Formula & Symmetry & Case & Theory & Remark & Formation enthalpy [eV atom⁻¹] \\
\hline
Mg3ZnS2Se2 & C2 & - & DFT-PBEsol & - & -1.16 \\
(Bi$_{0.9375}$La$_{0.0625}$)$_{2}$S$_{3}$ & Pnma & random alloy & r2SCAN+rVV10 & - & -0.58 \\
Ga$_{2}$SrO$_{4}$ & P2$_{1}$ & - & DFT (LDA) & doubtful: it includes the strain energy of another functional's geometry & -2.57 \\
CuNi$_{3}$Si$_{2}$ & P6/mmm & - & AM05 & - & -0.30 \\
Li$_{4}$Cs$_{4}$Te$_{3}$Se & I4mm & - & PET-MAD-S 1.6 (machine-learned potential) & - & -1.30 \\
ReMo$_{2}$SSe$_{5}$ & Cm & - & r2SCAN+rVV10 & - & -0.60 \\
HgBaO$_{2}$ & P6$_{3}$22 & - & DFT (r2SCAN) & - & -1.73 \\
Y1.5Ca0.5Ru2O7 & Fd-3m & random alloy & DFT (r2SCAN) & - & -2.35 \\
C$_{0.967}$Sn$_{0.033}$ & Fd-3m & random alloy & DFT (r2SCAN) & - & 0.51 \\
BiBa$_{4}$AsO & I4mm & - & r2SCAN+rVV10 & - & -1.77 \\
Cd$_{4}$STe$_{3}$ & Pmn2$_{1}$ & - & DFT (LDA) & doubtful: it includes the strain energy of another functional's geometry & -0.40 \\
TaV5C4 & C2/m & - & DFT (r2SCAN) & - & -0.53 \\
AuAg$_{3}$Ca$_{4}$P$_{4}$ & Imm2 & - & DFT (r2SCAN) & - & -0.89 \\
TlBa2YCu2O7 & P4/mmm & - & DFT (r2SCAN) & - & -2.06 \\
V$_{2}$SnBaO$_{8}$ & C2/m & - & DFT (r2SCAN) & - & -2.61 \\
InPd$_{3}$Sr$_{3}$ & Cmcm & - & DFT (r2SCAN) & - & -0.65 \\
Al$_{2}$NiY & Cmcm & - & MACE-MPA-0 (a learned potential that was trained on PBE), at its own relaxed structure and not DFT's & - & -0.65 \\
Zn$_{3}$Ru & I4/mmm & - & DFT (r2SCAN) & - & -0.11 \\
InIrY$_{4}$ & F-43m & - & DFT (r2SCAN) & - & -0.68 \\
ScCuAl4Ge2 & R-3m & - & hybrid DFT (HSE06) & doubtful: it includes the strain energy of another functional's geometry & -0.33 \\
Sc4Ti2Sn3C3 & C2/c & - & DFT (r2SCAN) & - & -0.80 \\
GaAl3O6 & R-3 & - & r2SCANh & - & -3.02 \\
SrMnS$_{2}$O$_{8}$ & R-3 & - & r2SCAN+U & - & -2.16 \\
Co$_{4}$Mg$_{9}$Y$_{11}$ & Cmmm & - & DFT (r2SCAN) & - & -0.10 \\
CoIrW$_{2}$ & P4/mmm & - & hybrid DFT (HSE06) & - & 0.09 \\
Tl2Ba4Cu2HgO10 & I4/mmm & - & DFT (r2SCAN) & - & -1.69 \\
BiTeS & C2/m & - & DFT (LDA) & - & -0.27 \\
Ge$_{2}$Te$_{3}$ & C2/m & - & r2SCAN+rVV10 & - & 0.00 \\
Pt$_{2}$Te$_{2}$Se & R-3m & - & r2SCAN+rVV10 & - & -0.40 \\
Fe$_{7}$Cr & Fm-3m & - & DFT (r2SCAN) & - & 0.16 \\
Ca$_{3}$GeN$_{3}$ & R-3 & - & hybrid DFT (HSE06) & - & -0.81 \\
ScZr9In2 & P4/mmm & - & DFT (r2SCAN) & - & -0.17 \\